1. Ba2VSeS3 (P21): HSE06 (remark: another spin order may be lower) magnetic moment 1.00 μB/formula unit
2. Li2SnS3 (Imm2): r2SCAN+rVV10 magnetic moment 0.00 μB/formula unit
3. Ag5Sn2 (C2/m): r2SCAN magnetic moment 0.00 μB/formula unit
4. TaW4 (I4/m): r2SCAN magnetic moment 0.00 μB/formula unit